Calculated properties

formula, symmetry, system, functional, result
LaRh3B2, P6/mmm, -, GGA-PBEsol, product of resistivity and electron mean free path along the c direction 5.094 10⁻¹⁶ Ω m²
HfVNbN3, I4mm, -, r²SCAN, product of resistivity and electron mean free path along the c direction 388.0 10⁻¹⁶ Ω m²
hcp Mg, -, +1% biaxial strain in the (0001) plane, PBE+D3, product of resistivity and electron mean free path along the c direction 9.179 10⁻¹⁶ Ω m²; strain energy 1.221 meV/atom; average in-plane stress (tensile positive) 0.832 GPa
anti-CdI2-type Ta2C, -, at 3 GPa, r²SCAN, product of resistivity and electron mean free path along the c direction 19.57 10⁻¹⁶ Ω m²
Pt2Al3, P-3m1, "+1% uniaxial strain along [0001], other dimensions held", r²SCAN, product of resistivity and electron mean free path along the c direction 28.48 10⁻¹⁶ Ω m²; strain energy 1.565 meV/atom; longitudinal stress in uniaxial tension (+) or compression (−) 3.077 GPa
hcp La, -, -, GGA-PBEsol, product of resistivity and electron mean free path along the c direction 7.333 10⁻¹⁶ Ω m²
TiP, P6_3/mmc, -, r²SCAN, product of resistivity and electron mean free path along the c direction 8.526 10⁻¹⁶ Ω m²
ordered W0.25Mo0.75, P4/mmm, -, GGA-PBEsol, product of resistivity and electron mean free path along the c direction 7.038 10⁻¹⁶ Ω m²
BaAlGe, I4_1md, -, GGA-PBEsol, product of resistivity and electron mean free path along the c direction 23.72 10⁻¹⁶ Ω m²
TiAl, P-3m1, 2 + 2 superlattice, GGA-PBEsol, product of resistivity and electron mean free path along the c direction 30.36 10⁻¹⁶ Ω m²
rutile-type IrO2, -, -2.4% biaxial strain in the (001) plane, GGA-PBEsol, product of resistivity and electron mean free path along the c direction 14.11 10⁻¹⁶ Ω m²; strain energy 19.14 meV/atom; average in-plane stress (tensile positive) -12.79 GPa
RuTi2C2N, P-3m1, on the lattice of HfTi2C2N, GGA-PBEsol, product of resistivity and electron mean free path along the c direction 6.763 10⁻¹⁶ Ω m²
Ni2C, I4/mcm, on the lattice of Ni2B, r²SCAN+rVV10, product of resistivity and electron mean free path along the c direction 21.98 10⁻¹⁶ Ω m²
Ti2NbRu3, P4/mmm, -, r²SCAN, product of resistivity and electron mean free path along the c direction 26.21 10⁻¹⁶ Ω m²
Ag, -, "+1.5% biaxial strain in the (001) plane, other dimensions held", GGA-PBEsol, product of resistivity and electron mean free path along the c direction 8.513 10⁻¹⁶ Ω m²; strain energy 5.194 meV/atom; average in-plane stress (tensile positive) 3.225 GPa
InZnSb, P4/nmm, on the lattice of NaZnSb, GGA-PBEsol, product of resistivity and electron mean free path along the c direction 15.17 10⁻¹⁶ Ω m²